First-principles data

formula & symmetry & functional & result \\
\hline
monoclinic Ba₃CaLa₂Cu₆O₁₃ & Cm & r²SCAN & electron effective mass me* along the a direction 0.64 mₑ; conduction-band effective mass along b 0.77 mₑ \\
CsTl2Zn2Cl7 & R32 & r2SCAN+rVV10 & ab-plane effective electron mass 0.60 mₑ \\